Calculated properties

crystal, symmetry, functional, γ (r2SCAN) [mJ/(mol K²)]
AlNi2Si, Fm-3m, r2SCAN with the coupling to phonons, 3.66